{"compound": "beta-cristobalite silicon(IV) oxide", "space_group": "I4̄2d, #122", "system": "+2% uniaxial strain along [001]", "measured": "unstrained SiO2 (amorphous, fused silica): band gap = 9.0 eV (298 K)", "method": "PBE0@PBE", "calculated band gap [eV]": 8.3}
{"compound": "Fe₂Ag₇O₂Cl₉", "space_group": "I4/mmm, #139", "method": "r2SCAN meta-GGA", "largest atomic moment [μB]": 3.71, "magnetisation [T]": 0.00, "size of the spin polarisation at Fermi level [%]": 0.0, "lead of parallel spins over the best other order [meV per magnetic atom]": -161.8}